Calculated properties

Formula	Symmetry	Functional	Result
HfZrPd12In2	I4/mmm	rMS-RPBEl	volume of the unit cell 508.1 Å³; number of formula units Z 2; volume per atom 15.88 Å³
In2Ga2SSe3	P3m1	MACE-MPA-0+D3(BJ) (machine-learned potential)	unit-cell volume 213.8 Å³; number of formula units Z 1
Ru2Ta4N3	C2/m, monoclinic	r²SCAN	unit-cell volume (Z = 2) 229.7 Å³
WTa2B2	P4/mbm, tetragonal	r²SCAN	unit cell volume 121.6 Å³; number of formula units Z 2; volume per atom 12.16 Å³
InTe	P63/mmc, hexagonal	HSE	volume of the conventional unit cell (8 atoms) 308.8 Å³; volume per atom 38.60 Å³
Co7Pd	P-6m2	r²SCAN	conventional cell volume 90.32 Å³; number of atoms in the cell 8; volume per atom 11.29 Å³
SnIrAs	P21/c, monoclinic	HSE	unit-cell volume (12 atoms) 228.5 Å³; volume per atom 19.04 Å³
AuTa	P4/nmm, tetragonal	GGA-PBEsol	unit cell volume 68.90 Å³; number of formula units Z 2